| Crystal | Space group | Case | Theory | Remark | Result |
|---|---|---|---|---|---|
| silver iron oxide (AgFeO2) | P63/mmc, #194 | 90° magnetic spiral | WC | - | max. atomic spin moment ms 0.992 Bohr magnetons; total energy with respect to the ferromagnetically initialised state 8.459 meV per Fe atom |
| potassium manganese vanadium fluoride (KMnVF6) | P312, #149 | - | rev-vdW-DF2+U | - | max. atomic spin moment ms 4.690 Bohr magnetons |
| VSn3S6Se2 | C2 | - | HSE06 | - | max. atomic spin moment ms 1.121 Bohr magnetons |
| UCu2Si2 | I4/mmm | (100) surface, 7.8 Å film | r2SCAN | doubtful: the result may have an error that comes from the set-up or the analysis | max. atomic spin moment ms 2.691 Bohr magnetons |
| CsOsF6 | R-3m | +1% uniaxial strain along [1-100] | HSE06 | - | max. atomic spin moment ms 2.353 Bohr magnetons; strain energy per atom -0.040 meV/atom; axial stress under uniaxial loading (tensile positive) 0.189 GPa |
| manganese sulfide (Mn2S3) | R-3c, #167 | - | HSEsol | - | max. atomic spin moment ms 3.402 Bohr magnetons |
| rhenium chromium oxide (ReCr2O6) | P42/mnm, #136 | (100) slab, film 9.0 angstroms in thickness | r2SCAN+rVV10 | - | max. atomic spin moment ms 2.538 Bohr magnetons |
| zirconium chromium antimonide (ZrCrSb) | Pnma, #62 | - | r2SCAN | - | max. atomic spin moment ms 3.445 Bohr magnetons |
| sodium magnesium cobalt fluoride (Na2MgCoF6) | R3, #146 | - | r2SCAN | - | max. atomic spin moment ms 2.695 Bohr magnetons |
| Pr2Sn2O5S2 | I4/mmm | on the lattice of Pr2Ti2O5S2 | HISS | - | max. atomic spin moment ms 1.922 Bohr magnetons |
| β-MgMoO4 | - | P atom occupying a Mg lattice site (P_Mg) (site 1 of 2), dopant: P, 12.5% | PBEsol | doubtful: differences from other cells or methods may come from unequal k-meshes, smearings or other settings | max. atomic spin moment ms 0.397 Bohr magnetons |
| Ba1 Mn2 O1 Sb2 | P4/mmm, #123 | - | HSE06 | - | max. atomic spin moment ms 3.977 Bohr magnetons |
| potassium sodium chromium fluoride (K2NaCrF6) | Fm-3m, #225 | (110) slab, film 11.7 angstroms in thickness | r2SCAN | - | max. atomic spin moment ms 2.540 Bohr magnetons |
| lead manganese fluoride (PbMn2F6) | P-31m, #162 | magnetic moments reversed on every other (11-20) plane | SCAN+rVV10 | - | max. atomic spin moment ms 4.594 Bohr magnetons; energy referenced to the solution from a ferromagnetic initial guess 3.61 meV per Mn atom |
| I1 La1 Ni1 O6(11-20) surface | P312, #149 | film 10.4 angstroms in thickness | PBEsol | - | max. atomic spin moment ms 0.720 Bohr magnetons |
| BaTaCoO6 | P312 | spins 120° spiral | optB86b-vdW | - | max. atomic spin moment ms 1.186 Bohr magnetons; energy relative to the state initialized with parallel spins 62.21 meV per Co atom |
| Mo1 S4 Se2 Sn2 | C2/m, #12 | - | HSE06 | - | max. atomic spin moment ms 1.761 Bohr magnetons |
| H8 Ni3 O12 P2 | P21/c, #14 | - | PBEsol+U | - | max. atomic spin moment ms 1.834 Bohr magnetons |
| K2BaCuN6O12 | Fmmm | - | N12 | - | max. atomic spin moment ms 0.437 Bohr magnetons |
| LiLa2ReO6 | P21/c | - | HSE06 | doubtful: differences from other cells or methods may come from unequal k-meshes, smearings or other settings | max. atomic spin moment ms 1.059 Bohr magnetons |
| ZnNiO2 | Pmmm | - | r2SCAN | - | max. atomic spin moment ms 1.559 Bohr magnetons |
| zirconium molybdenum selenide (ZrMoSe4) | C2/m, #12 | - | HISS | - | max. atomic spin moment ms 2.008 Bohr magnetons |
| gadolinium copper oxide (GdCuO2) | P63/mmc, #194 | - | r2SCANh | - | max. atomic spin moment ms 6.771 Bohr magnetons |
| Mg2NiO3 | Immm | - | LDA | - | max. atomic spin moment ms 1.379 Bohr magnetons |
| KMoOsO6 | P312 | - | HSE06 | - | max. atomic spin moment ms 2.159 Bohr magnetons |
| Fe1 O4 Se1(100) surface | Pmn21, #31 | film 11.9 angstroms in thickness | r2SCAN+rVV10 | not the ground state | max. atomic spin moment ms 3.539 Bohr magnetons |
| barium cobalt fluoride (BaCo2F6) | P-31m, #162 | - | WC | - | max. atomic spin moment ms 2.548 Bohr magnetons |